DFT results

As2 Mn3 O2 Sr2 [I4/mmm], (114) slab, top layer SrAs, then Mn₂O₂ by r²SCAN => electron work function 2.85 eV
Co1 Cs1 O2 [P4/nmm] by HISS (remark: not the ground state; without LO-TO splitting) => maximum zone-center phonon frequency (no LO-TO splitting) 837 cm-1
Ir2 Ta1 Zn1 [I4/mmm], 193Ir Mössbauer spectrum by r²SCAN => iridium isomer shift referenced to metallic iridium 0.35 mm/s
U2SbTe [R-3m] by r2SCAN+rVV10 => formation energy per atom -0.79 eV per atom
TiFe2Zn [P4/mmm] by r²SCAN => shortest Fe–Zn bond length 2.61 Å, shortest Ti–Fe bond length 2.61 Å
NH₄F·NH₃ [Pca2₁] by r2SCAN + SOC => SOC-induced valence-band spin splitting 0.00 meV, spin splitting ΔCB 0.00 meV
Al1 Co1 Pt3 Ti3 [C222] by EAM (force field) => V/N 15.4 Å³/atom
SrAs3 [C2/m] by r2SCAN+rVV10 => smallest arsenic–arsenic separation d_min 2.42 Å, shortest Sr–As bond length 3.11 Å
BaSnF6 [R-3], Al on Sn's site by HSE06 (remark: further charges may be stable) => trap level Et − Ev (0/-1) 1.90 eV, trap depth Ec − Et (0/-1) 5.94 eV
Co1 Ga1 In1 O4 [Imma], at a temperature of 600 K by r2SCAN+U => lattice thermal conductivity 9.8 W/m-K, lattice thermal conductivity without isotope scattering 9.8 W/m-K, lattice thermal conductivity κL for 100 nm grains 5.5 W/m-K, thermal diffusivity α (lattice only) 2.9 mm²/s, constant-volume heat capacity 3.39 MJ/(m³ K), heat-capacity-weighted mean anharmonic linewidth relative to frequency (%) 3.1
Cs2RbAg2F7 [I4/mmm] by r²SCAN => unscreened Drude plasma frequency ħω_p 2.20 eV, minimum unscreened plasma energy over polarizations 0.06 eV, lowest plasmon excitation energy 2.02 eV, extent of the optically clear region above the plasmon energy 7.20 eV, −ε′/ε″ (633 nm) 0.84, solar absorptance at zero transmittance 54 %
Cs2 F5 Mn1 [P4/mmm], cobalt at the manganese position (CoMn), 1 in every 4 substituted by PBEsol (remark: not the ground state) => theoretical E_LUMO − E_HOMO 0.522 eV